First-principles data

formula	space group	system	expt.	theory	remark	result
ZrMoS4	Cm	-	-	r2SCAN-L	doubtful: it includes the strain energy of another functional's geometry	formation energy -1.15 eV per atom
tetragonal Ca4As2S	I-42d	-	-	r2SCAN	-	elastic constant (C11) 105 GPa; elastic constant (C12) 22.3 GPa; elastic constant (C13) 20.0 GPa; elastic constant (C33) 91.7 GPa; elastic constant (C44) 23.3 GPa; elastic constant (C66) 24.6 GPa
Nb2Te	P4/nmm	sheet, 2 layers	-	rVV10	-	cleavage energy 0.57 J/m²
La3BiO7	Cmcm	-	-	r2SCAN	-	formation energy -2.93 eV per atom
RhPoAt	C2/m	sheet, 3 layers	-	r2SCAN+D3(BJ)	-	surface electron affinity 4.13 eV
HfCo4Ag	F-43m	-	-	r2SCAN+rVV10	-	density of states within about 0.4 eV of the Fermi level 0.924 states/eV per atom; spin polarisation near the Fermi level -55.81 %; largest spin moment on one atom 1.762 μB
hexagonal GeSi3	P-6m2	-2% (0001) biaxial strain	-	PBEsol on HSE06 bands + SOC	-	electron mobility at 300 K (mean over directions) 304.3 cm²/(V s); electron mobility at 300 K (in the strained plane, on average) 390.0 cm²/(V s); electron mobility at 300 K (normal to the strained plane) 132.8 cm²/(V s); hole mobility at 300 K (normal to the strained plane) 1451 cm²/(V s)
triclinic Cs2PSe5	P-1	-	-	r2SCAN+rVV10	-	elastic constant (C24) -1.7 GPa; elastic constant (C25) -2.2 GPa; elastic constant (C26) -1.9 GPa; elastic constant (C34) 2.1 GPa; elastic constant (C35) -0.8 GPa; elastic constant (C36) -0.2 GPa
orthorhombic AlPdZr	Cmcm	-	-	r2SCAN	-	field gradient Vzz (Zr) -1.85 ×10²¹ V/m²; field gradient's asymmetry (Zr) 0.66; quadrupole coupling size (Zr) 7.89 MHz; highest NQR line (Zr) 2.21 MHz; field gradient Vzz (Pd) -6.69 ×10²¹ V/m²; field gradient's asymmetry (Pd) 0.06
cubic IrMnMoSi	F-43m	-	-	r2SCAN	-	interband ε2 (3 eV) 21; interband ε2 (5 eV) 13
(101)-oriented orthorhombic Sn2Co3 surface	Pnma	terminated by Sn over Co2Sn	-	r2SCAN	-	work function 4.55 eV
tetragonal CuPd9Sb2	P4/mmm	-	-	r2SCAN	-	plasma frequency 2.87 eV; rms Fermi velocity 2.88 ×10⁵ m/s; resistivity times mean free path 19.6 ×10⁻¹⁶ Ω m²; lowest plasma frequency 2.68 eV; highest plasma frequency 2.96 eV; resistivity times mean free path along best axis 19.2 ×10⁻¹⁶ Ω m²
Ba2FeNi2N2	Cmce	-	-	r2SCAN	-	net magnetic moment 0.00 μB per atom
monoclinic Al6Nb	C2/m	-1.6% uniaxial deformation along [001]	-	r2SCAN+SOC	-	calculated band gap 0.00 eV
tetragonal AlCu5Hf	P4/mmm	-	-	M11-L	-	density of states within about 0.2 eV of the Fermi level 0.355 states/eV per atom
orthorhombic SnCaO3	Imma	-	SnCaO3 (perovskite type, Pnma): density = 5.572 g/cm³ (X-ray cell volume)	r2SCAN	-	energy above hull 30 meV/atom; cohesive energy 5.24 eV/atom; density 5.49 g/cm³; formation energy with spin-orbit coupling -2.465 eV/atom
monoclinic Cs3Fr3H2F4	C2/m	-	-	r2SCAN	-	formation energy -1.95 eV per atom
(111)-oriented Heusler InCu2Sc surface	Fm-3m	terminated by Sc over Cu	-	r2SCAN	-	work function 2.86 eV
orthorhombic BiCu2YO2Se2	Cmm2	ordered Cmm2 structure	-	HSE06	-	energy relative to the P4mm order 3.259 meV/atom
trigonal RbCs2Sb2Br9	P-3m1	-	-	r2SCAN+rVV10	-	mean Bader charge (Cs) 0.87 e; mean Bader charge (Rb) 0.89 e; mean Bader charge (Sb) 1.40 e; mean Bader charge (Br) -0.60 e
monoclinic BiSc6Sb3As2	C2/m	-	-	r2SCAN	-	formation energy -1.20 eV per atom
orthorhombic GeF2	P2_12_12_1	-	formation enthalpy = -157.35 kcal/mol (298 K)	r2SCAN+rVV10	-	formation energy -2.20 eV per atom
Pt4S5Te3	Pm	-	-	vdW-DF-C09	-	density of states within about 0.4 eV of the Fermi level 0.289 states/eV per atom
tetragonal SnAuCu	I4/mmm	-	-	r2SCAN	-	volume 18.1 Å³ per atom